Calculated properties

formula & space group & system & method & remark & result \\
\hline
MgCd4S5 & R3m & interstitial H, in the growth that favours it most & r2SCAN+rVV10 with HSE06 band edges & - & charge-state +1 formation energy (E$_{F}$ at the VB maximum) 0.21 eV; charge-state -1 formation energy (E$_{F}$ at the VB maximum) 3.86 eV \\
orthorhombic Ga$_{4}$SnO$_{7}$ & Pmn2$_{1}$, #31 & antisite Sn on the Ga sublattice (Sn$_{\mathrm{Ga}}$), Wyckoff site 4b, x = 0.24, y = 0.68, z = 0.02, growth conditions minimizing the defect formation energy & r2SCAN with HSE06 band edges & - & charge-state 0 formation energy (E$_{F}$ at the VB maximum) 1.64 eV; charge-state -1 formation energy (E$_{F}$ at the VB maximum) 4.01 eV \\
ScSb3Te6 & R-3m & Sb vacancy, in the growth that favours it most & r2SCAN+rVV10 with HSE06 band edges & - & charge-state +3 formation energy (E$_{F}$ at the VB maximum) 0.65 eV; charge-state +2 formation energy (E$_{F}$ at the VB maximum) 0.76 eV; charge-state +1 formation energy (E$_{F}$ at the VB maximum) 0.63 eV; charge-state 0 formation energy (E$_{F}$ at the VB maximum) 1.54 eV; charge-state -1 formation energy (E$_{F}$ at the VB maximum) 1.76 eV; charge-state -3 formation energy (E$_{F}$ at the VB maximum) 2.07 eV \\
beta-trisilicon tetranitride & - & B dopant on a Si site (B$_{\mathrm{Si}}$), growth conditions most conducive to defect formation & r2SCAN with HSE06 band edges & - & charge-state +1 formation energy (E$_{F}$ at the VB maximum) 3.52 eV; charge-state 0 formation energy (E$_{F}$ at the VB maximum) 3.10 eV; charge-state -1 formation energy (E$_{F}$ at the VB maximum) 4.13 eV \\
double perovskite Ba$_{2}$DySbO$_{6}$ & - & Si dopant on a Sb site (Si$_{\mathrm{Sb}}$), growth conditions most conducive to defect formation & r2SCAN with HSE06 band edges & further charges may be stable & charge-state 0 formation energy (E$_{F}$ at the VB maximum) 3.03 eV; charge-state -1 formation energy (E$_{F}$ at the VB maximum) 4.45 eV \\
triclinic KLi$_{4}$NbO$_{5}$ & P$\bar{1}$, #2 & N dopant on an O site (N$_{\mathrm{O}}$), Wyckoff position 2i (0.42, 0.71, 0.87), at the chemical potential limit that most favours the defect & r2SCAN with HSE06 band edges & further charges may be stable & charge-state +1 formation energy (E$_{F}$ at the VB maximum) 0.83 eV; charge-state 0 formation energy (E$_{F}$ at the VB maximum) 2.17 eV; charge-state -1 formation energy (E$_{F}$ at the VB maximum) 4.12 eV \\
hexagonal La$_{3}$BeAlS$_{7}$ & P6$_{3}$, #173 & Zr dopant on a La site (Zr$_{\mathrm{La}}$), growth conditions most conducive to defect formation & r2SCAN with HSE06 band edges & - & charge-state +1 formation energy (E$_{F}$ at the VB maximum) -0.64 eV; charge-state 0 formation energy (E$_{F}$ at the VB maximum) 1.51 eV; charge-state -1 formation energy (E$_{F}$ at the VB maximum) 4.28 eV \\
SrAgP & P63/mmc & Dy on Ag's site, in the growth that favours it most & r2SCAN with HSE06 band edges & further charges may be stable & charge-state +2 formation energy (E$_{F}$ at the VB maximum) 1.89 eV; charge-state +1 formation energy (E$_{F}$ at the VB maximum) 2.76 eV; charge-state 0 formation energy (E$_{F}$ at the VB maximum) 3.65 eV \\